Computed values

When Sr₂BiAlTe₅ (space group Cmc2₁) is calculated with HSE06 hybrid DFT, the calculated band gap is 1.76 eV.

We ran r2SCAN meta-GGA on Y₂Rh₃Cu (space group R-3m) and found that its position of the reflectivity dip is 600 nm and its reflectivity at the dip is 56 %.

When Au₂GeTe₃ (space group Imm2) is calculated with MS-B86bl, the density of electronic states g(E) within roughly 0.2 eV on either side of the Fermi level is 0.250 states/eV per atom.

When Cs₂ZnSn₃Se₈ (space group P2₁2₁2₁) is calculated with optB88-vdW, the calculated smallest direct gap is 0.94 eV. In the lab, it shows a band gap of 2.12 eV (orthorhombic).

We ran r2SCAN meta-GGA on AgAsSe (space group P2₁) and found that its average Bader charge of Ag is 0.31 e, its average Bader charge of As is 0.18 e and its average Bader charge of Se is -0.49 e.

We ran r2SCAN meta-GGA on YAgSi (space group P-62m) and found that its imaginary part of the interband dielectric function at 0.5 eV is 22, its imaginary part of the interband dielectric function at 0.75 eV is 14, its imaginary part of the interband dielectric function at 1 eV is 19, its imaginary part of the interband dielectric function at 1.25 eV is 24, its imaginary part of the interband dielectric function at 1.5 eV is 21 and its imaginary part of the interband dielectric function at 2 eV is 17.

When Sn₄S₃Te (space group Cmmm) is calculated with PET-MAD-S 1.6 (machine-learned potential), the G_Hill is 25.38 GPa, the Hill-averaged Young's modulus is 64.89 GPa, the νH is 0.279, the longitudinal sound velocity vl (polycrystalline) is 3.898 km/s, the polycrystalline shear wave velocity is 2.160 km/s and the Debye temperature derived from elastic moduli is 239.8 K.

We ran r²SCAN+rVV10 with HSE06 band edges on ZnSe(110) [F-43m] covered by SiO₂(10-10) [P3₂21] and found that its valence band discontinuity ΔEv (positive if higher in the film) is -3.06 eV and its conduction band discontinuity ΔEc (positive if higher in the film) is 2.46 eV.

We ran r2SCAN meta-GGA on CaLaGa₂ (space group Amm2) and found that its volume-specific absorption cross-section σ_abs/V of a small sphere in H₂O (400–700 nm) is 20 μm²/μm³ and its volume-specific absorption cross-section σ_abs/V of a small sphere in H₂O (700–1350 nm) is 6.1 μm²/μm³.

We ran PBEsol+DMFT on L21 MnCo₂Si and found that its maximum long-time d-shell magnetic moment in the paramagnetic phase is 3.303 μB and its maximum short-time (τ = 0) d-shell moment is 3.503 μB.

When S_Hg in HgZn₂S₃ (space group Fdd2) is calculated with DD-RSH-CAM, the double donor level (2+/+) above Ev is 0.27 eV, the double donor level (2+/+) below Ec is 2.34 eV, the donor level (+/0) above Ev is 0.92 eV, the donor level (+/0) below Ec is 1.68 eV, the transition level (0/2-) above Ev is 2.10 eV and the transition level (0/2-) below Ec is 0.51 eV.

We ran r²SCAN+rVV10 with HSE06 band edges on In_Cd in HgCd₃Te₄ (space group I-42m) (2b position, fractional coordinates 0, 0, 0.5, optimal growth conditions for forming the defect) and found that its formation energy (EF = Eg/2) is -0.01 eV.

When ThCr2Si2-type BaPd₂As₂ is calculated with r2SCAN meta-GGA, the arsenic 4p occupation number per atom is 3.8 and the DOS-weighted average of E − EF over occupied As 4p states is -3.46 eV.

When BiPd₂F₁₁ (space group I4/mcm) is calculated with HSE06 hybrid DFT, the calculated band gap is 2.78 eV.

When Pb2CuO2F2 (space group I4/mmm) (on the lattice of Ba2CuO2F2) is calculated with r2SCAN meta-GGA, the minimum optical phonon frequency ω_min at the Γ point (imaginary modes negative) is -97.22 cm⁻¹.

When NbVMn₂ (space group P4/mmm) is calculated with r2SCAN meta-GGA, the unscreened free-carrier plasma energy ħω_p is 5.46 eV, the lowest of the three principal unscreened plasma energies is 5.29 eV, the lowest plasmon excitation energy is 11.52 eV, the αs (opaque sample) is 43 %, the luminous transmittance of a 10 nm thick film is 24 % and the hyperbolic bandwidth is 0.00 eV.